* Li5TlO4 (P42/nmc), Mg replacing Tl: r2SCAN with HSE06 band edges number of unpaired electrons in the 0 charge state 1, number of unpaired electrons in the -1 charge state 0.00
* DyCu2Ge2 (I4/mmm): r2SCAN meta-GGA L* 75, a* value 4, CIE 1976 b* coordinate 0.00, chroma (C*_ab) 4